DFT results

crystal & space group & theory & remark & result \\
\hline
Cs$_2$CoO$_3$ & C2/m, #12 & r2SCAN+rVV10 & - & unit-cell volume 508.6 Å³; number of atoms in the cell 24; volume per atom 21.19 Å³ \\
BaSi$_2$ & Cmmm, #65 & r²SCAN & - & unit cell volume (6 atoms) 152.2 Å³; volume per atom 25.36 Å³ \\
SrSn$_2$Te$_3$ & Pmc2$_1$, #26 & HSE & - & volume of the conventional unit cell (Z = 2) 409.3 Å³ \\
SrLa2HfO6 & R-3 & LAK & - & volume of the conventional unit cell (hexagonal axes, 30 atoms) 484.1 Å³ \\
CdZn$_5$S$_4$Se$_2$ & P3m1, #156 & PBEsol+D3(BJ) & - & conventional cell volume (Z = 1) 245.8 Å³ \\
ordered Mg$_3$Ta$_{0.5}$Nb$_{0.5}$N$_3$ & Amm2, #38 & GGA-PBEsol & - & unit cell volume 363.1 Å³; number of atoms in the cell 28; volume per atom 12.97 Å³ \\
BeLu$_2$P$_2$S & P$\bar{6}$m2, #187 & r²SCAN & - & volume of the conventional unit cell (6 atoms) 141.6 Å³ \\
OsTe2 & Pa-3 & GGA-PBEsol & - & conventional cell volume 261.2 Å³; number of atoms in the cell 12 \\
TaNbMn2Cr2 & Imm2 & GGA-PBEsol & - & unit cell volume 157.2 Å³; number of atoms in the cell 12 \\
Rh$_3$Co$_4$Ti & Pmm2, #25 & r²SCAN & doubtful & cell volume 101.2 Å³; number of atoms in the cell 8 \\
TiNiCu$_2$ & P4/nmm, #129 & HSE & - & conventional cell volume (Z = 2) 100.9 Å³; volume per atom 12.61 Å³ \\
LiTiTe$_2$ & P$\bar{3}$m1, #164 & LDA & - & conventional cell volume 86.32 Å³; number of atoms in the cell 4 \\
Ca2ScO3 & Immm & r²SCAN & - & unit cell volume (Z = 2) 151.6 Å³ \\
Sn$_3$Si$_7$ & R3m, #160 & MS-B86bl & - & unit cell volume (hexagonal axes) 733.4 Å³; number of formula units Z 3; volume per atom 24.45 Å³ \\
Sn$_3$SiO$_8$ & Immm, #71 & SevenNet-l3i5 (machine-learned potential) & - & volume of the conventional unit cell 274.1 Å³; number of formula units Z 2 \\
BaHg & Pm$\bar{3}$m, #221 & r²SCAN & - & cell volume (2 atoms) 72.24 Å³ \\
Ga$_2$Te$_5$ & I4/m, #87 & GGA-PBEsol & - & unit-cell volume 421.9 Å³; number of formula units Z 2 \\
Ce$_4$ThN$_5$H$_4$ & I$\bar{4}$, #82 & r²SCAN & - & volume of the unit cell 409.1 Å³; number of formula units Z 2 \\
(NH$_4$)$_2$MnCl$_4$·2H$_2$O & I$\bar{4}$2m, #121 & r2SCAN+U+rVV10 & - & unit cell volume (42 atoms) 443.9 Å³ \\
Na4FeO5 & P-1 & r2SCAN+U & - & unit cell volume 229.8 Å³; number of formula units Z 2; volume per atom 11.49 Å³ \\
Na$_3$AgTe & P6$_3$/m, #176 & HSE & - & unit cell volume 298.8 Å³; number of atoms in the cell 10 \\
Ti$_2$TaVSi$_8$ & C222, #21 & GGA-PBEsol & - & unit cell volume (24 atoms) 327.5 Å³ \\
InGaS2 & I4/mcm & PET-OMAD-S (machine-learned potential) & - & cell volume V 354.3 Å³; number of atoms in the cell 16 \\
MnP-type NiSi & Pnma & GGA-PBE & - & unit cell volume 97.80 Å³; number of atoms in the cell 8 \\